DFT results

VS (Pnma), (010) surface, thickness t = 7.9 Å
functional: PBEsol
surface energy σ: 1.40 J/m2

Pnma InSbS3(001) on R-3m RbTmS2(10-14)
functional: r2SCAN+rVV10
ideal work of separation (W_sep): 0.668 J/m2
shortest nearest-neighbour distance across the interface: 2.78 angstrom
interface dipole potential step ΔV: 1.03 eV

Y4Ga2O9 (P2_1/c), Ga(Y) defect, Wyckoff site 4e at 0.27, 0.1, 0.8, growth conditions giving the lowest defect formation energy
functional: r2SCAN with HSE06 band edges
remark: further charges may be stable
ΔE_f(q = 0) with the Fermi energy at the VBM: 1.29 eV

Ta6CuSn (Pm-3)
functional: SevenNet-0 (machine-learned potential)
lowest optical phonon frequency at Γ (imaginary shown as negative): 86.91 cm^-1

PuSbI6 (C2)
functional: r2SCAN+rVV10
μ_0M: 0.17 T

TiTa3Ga2C2 (P3m1)
functional: r2SCAN
average Ti Bader charge: 1.51 e
average Ta Bader charge: 1.33 e
average Ga Bader charge: -0.73 e
average C Bader charge: -2.01 e

CsPbBr3 (I4/mcm), +1.6% (110) biaxial strain, out-of-plane dimension fixed
functional: revM06
calculated energy gap: 4.17 eV

YPdPt2Ge2 (P-3m1)
functional: r2SCAN
electric field gradient (EFG) V_zz at yttrium nuclei: -1.63 ×10²¹ V/m²
(V_xx − V_yy)/V_zz at the Y site: 0.00
electric field gradient (EFG) V_zz at palladium nuclei: 2.48 ×10²¹ V/m²
(V_xx − V_yy)/V_zz at the Pd site: 0.00
magnitude of C_Q(Pd): 39.5 MHz
highest pure quadrupole resonance frequency of palladium: 11.9 MHz

Tc5Si3 (I4/mcm), spin-orbit: if heavy
functional: isotropic Eliashberg theory in r2SCAN
T_c (isotropic Migdal–Eliashberg): 11.5 K

K2Na2OSe (P4mm), -0.8% biaxial strain in the (100) plane
functional: vdW-DF-cx
E_strained − E_unstrained: 0.629 meV atom⁻¹
average in-plane normal stress (+ tensile, − compressive): -0.505 GPa

Ca5Sn3Br (C2/m)
functional: r2SCAN
first-neighbor distance r(Ca–Br): 2.93 angstrom
distance between nearest tin atoms: 3.11 angstrom
first-neighbor distance r(Ca–Sn): 3.14 angstrom

CaMo3N5 (Pma2), nonmagnetic calculation
functional: r2SCAN
ΔE_f: -0.69 eV per atom

AgGa2AsSe2 (I-4m2), V(Se) defect
functional: r2SCAN+rVV10 with HSE06 band edges
full width at half maximum of the emission band at room temperature for hole capture at charge -1: 0.24 eV

BaSnRuO5 (R3m)
functional: HSE06
calculated lowest direct bandgap: 1.36 eV
density ρ: 7.14 g/cc

Sc2CuSi3 (Fmmm)
functional: r2SCAN
average Sc Bader charge: 1.55 e
average Cu Bader charge: -0.88 e
average Si Bader charge: -0.74 e

BaNiCuGa (R3m)
functional: r2SCAN
resistivity–mean free path product along the worst axis: 33.4 ×10⁻¹⁶ Ω m²

amorphous Ti75Ta25 oxide
functional: r2SCAN with HSE06's shift
remark: a learned potential made the glass
calculated Tauc optical gap: 4.151 eV
index of refraction at 633 nm: 2.330

Nb3Mo2WRu3Ni3 (P-1)
functional: r2SCAN
V/N: 14.3 Å3/atom

BaCoAuP (P4/nmm)
functional: r2SCAN + SOC
spin magnetization: 0.10 T

Ti3Ni4P4 (Pm)
functional: r2SCAN
C11: 273 GPa
C12: 116 GPa
C13: 112 GPa
C22: 292 GPa
C23: 125 GPa
C33: 337 GPa

Na4Ga3Ge3O12Br (P-43n), (110) surface, terminated by a half layer of Na2O2Br over GaGe
functional: r2SCAN
surface energy σ: 0.72 J/m2

ScAuAg (P4/nmm)
functional: PET-OMat-S (machine-learned potential)
ΔE_f: -0.59 eV per atom

WIr2Co (Ama2)
functional: BEEF-vdW
remark: doubtful
relative energy E_rel (reference: Amm2 structure): 7.14 meV atom⁻¹

sodalite-type Ca4Al6O13, H(i) defect, under the most favorable growth conditions for the defect
functional: r2SCAN with HSE06 band edges
midgap formation energy: 0.71 eV